Calculated properties

formula	symmetry	system	theory	remark	result
Ti2In intermetallic	Cmcm, No. 63	Mg substituting for In, sublattice concentration 1/12	r2SCAN+SOC	-	density of states within about 0.4 eV of the Fermi energy 1.015 states/eV per atom
Al2 As5 Ga4 Sb1	C2, No. 5	-	r2SCAN	-	density of states within about 0.4 eV of the Fermi energy 0.327 states/eV per atom; highest Γ-point phonon frequency of the simulation cell 286.5 1/cm
La5Pt2Sn intermetallic	Fmmm, No. 69	-	PBEsol	-	density of states within about 0.4 eV of the Fermi energy 1.090 states/eV per atom
La3Pt4Zn3Cd intermetallic	Cm, No. 8	-	PBEsol	-	density of states within about 0.4 eV of the Fermi energy 0.516 states/eV per atom; ΔE_mix vs. Immm La3Pt4Zn4 and Immm La3Pt4Cd4 3.241 meV per atom
PdNi4Cu4In3	P3m1	-	PBEsol	-	density of states within about 0.4 eV of the Fermi energy 0.538 states/eV per atom; elastic tensor component C11 251.3 GPa; elastic tensor component C12 124.1 GPa; elastic tensor component C13 98.34 GPa; elastic tensor component C33 241.0 GPa; elastic tensor component C44 26.52 GPa
titanium germanide (Ti3Ge)	Cmcm, No. 63	-	r2SCAN+D3(BJ)-ATM	-	density of states within about 0.4 eV of the Fermi energy 0.939 states/eV per atom
Ge1 Nb1 Si3 Ti3	Pm, No. 6	neutral Nb monovacancy, 32-atom supercell	HSE06	doubtful: the cell, or its vacuum, may be too small for this result	density of states within about 0.4 eV of the Fermi energy 0.360 states/eV per atom